{"compound": "Pd2Ir2GeSi3", "space_group": "#6", "method": "PBE", "cell volume V (8 atoms) [Å³]": 122.1}
{"compound": "potassium zirconium oxide KZrO2", "space_group": "#166", "method": "r²SCAN", "cell volume V (hexagonal axes, 12 atoms) [Å³]": 169.6, "volume per atom [Å³]": 14.13}
{"compound": "Zr4VO3N2", "space_group": "#166", "method": "PBEsol", "cell volume V (hexagonal axes) [Å³]": 337.6, "number of formula units Z": 3}
{"compound": "hafnium palladium silicide HfPd3Si4", "space_group": "#6", "method": "PET-OMat-S (machine-learned potential)", "cell volume V [Å³]": 130.7, "number of atoms in the cell": 8}
{"compound": "Sr2Mn2O5", "space_group": "Ima2", "method": "r2SCAN+U", "cell volume V (36 atoms) [Å³]": 480.6, "volume per atom [Å³]": 13.35}
{"compound": "Pt4GeSi", "space_group": "#12", "method": "PBE", "cell volume V [Å³]": 197.9, "number of formula units Z": 2, "volume per atom [Å³]": 16.49}
{"compound": "Si3As2S3", "space_group": "#5", "method": "r²SCAN", "cell volume V (Z = 2) [Å³]": 354.4}
{"compound": "B2 ScAl", "space_group": "#221", "method": "vdW-DF3-opt2", "cell volume V (Z = 1) [Å³]": 37.78}
{"compound": "titanium telluride Ti2Te", "space_group": "#194", "method": "PET-OMAD-S (machine-learned potential)", "cell volume V (6 atoms) [Å³]": 117.0, "volume per atom [Å³]": 19.49}
{"compound": "tungsten molybdenum carbide WMoC", "space_group": "#29", "method": "r²SCAN", "cell volume V (Z = 4) [Å³]": 149.6}
{"compound": "gallium indium aluminum nitride GaIn3AlN5", "space_group": "#160", "method": "r²SCAN", "cell volume V (hexagonal axes) [Å³]": 410.3, "number of formula units Z": 3, "volume per atom [Å³]": 13.68}
{"compound": "Ag-Pt-Au compound AgPt3Au2", "space_group": "#5", "method": "PBEsol", "cell volume V (12 atoms) [Å³]": 190.4}
{"compound": "BTeF", "space_group": "#38", "method": "r2SCAN+D3(BJ)", "cell volume V (Z = 2) [Å³]": 144.6}
{"compound": "barium silver phosphide Ba8AgP5", "space_group": "#17", "method": "r²SCAN", "cell volume V [Å³]": 957.3, "number of atoms in the cell": 28}
{"compound": "francium rubidium silver phosphide FrRb2Ag3P2", "space_group": "#166", "method": "LAK", "cell volume V (hexagonal axes, 24 atoms) [Å³]": 746.3, "volume per atom [Å³]": 31.09}
{"compound": "Heusler LiAg2In", "method": "PBEsol", "cell volume V [Å³]": 275.6, "number of formula units Z": 4}
{"compound": "CoZnSi2As2", "space_group": "#160", "method": "PBE", "cell volume V (hexagonal axes) [Å³]": 301.1, "number of atoms in the cell": 18}
{"compound": "cobalt vanadium silicide Co3V2Si4", "space_group": "#164", "method": "PBEsol", "cell volume V [Å³]": 116.5, "number of atoms in the cell": 9, "volume per atom [Å³]": 12.94}
{"compound": "SnO2", "space_group": "P63mc", "method": "PBE+D3(BJ)", "cell volume V [Å³]": 79.63, "number of formula units Z": 2}
{"compound": "cubic perovskite BaNbO3", "space_group": "#221", "method": "r²SCAN", "cell volume V [Å³]": 68.95, "number of atoms in the cell": 5}
{"compound": "Sr2SnS3F2", "space_group": "Pnma", "method": "r²SCAN", "cell volume V (Z = 4) [Å³]": 673.3, "volume per atom [Å³]": 21.04}
{"compound": "Pr-Ag-Al compound PrAgAl3", "space_group": "#107", "method": "HSE06", "cell volume V (10 atoms) [Å³]": 205.8, "volume per atom [Å³]": 20.58}
{"compound": "simple cubic elemental phosphorus", "method": "rev-vdW-DF2", "cell volume V (1 atom) [Å³]": 14.65, "volume per atom [Å³]": 14.65}
{"compound": "PbGeSi4", "space_group": "P3m1", "method": "PBE", "cell volume V [Å³]": 144.2, "number of atoms in the cell": 6, "volume per atom [Å³]": 24.04}
{"compound": "CsRbK2Cd4As4", "space_group": "C2/m", "method": "HSE06", "cell volume V [Å³]": 774.3, "number of formula units Z": 2}
{"compound": "GaB2NSb2", "space_group": "P3m1", "method": "r²SCAN", "cell volume V (Z = 1) [Å³]": 97.83}
{"compound": "lanthanum manganese germanide LaMnGe", "space_group": "#129", "method": "r²SCAN", "remark": "doubtful: it relaxed to a cell whose proportions differ from the given one's by over 8%", "cell volume V (Z = 2) [Å³]": 138.3, "volume per atom [Å³]": 23.06}
{"compound": "Ba-Rh-Mg compound BaRh2Mg3", "space_group": "#191", "method": "r2SCAN+SOC", "cell volume V [Å³]": 132.4, "number of formula units Z": 1}
{"compound": "MgPb4S3Se2", "space_group": "#160", "method": "SCAN+rVV10", "cell volume V (hexagonal axes) [Å³]": 961.0, "number of atoms in the cell": 30}
{"compound": "MnP-type WP", "space_group": "Pnma", "method": "HISS", "cell volume V [Å³]": 113.5, "number of formula units Z": 4}
{"compound": "Ti3WN2", "space_group": "Imm2", "method": "PBEsol", "cell volume V [Å³]": 145.9, "number of atoms in the cell": 12}
{"compound": "4H-zinc monosulfide", "method": "Stillinger-Weber (force field)", "cell volume V [Å³]": 157.9, "number of atoms in the cell": 8}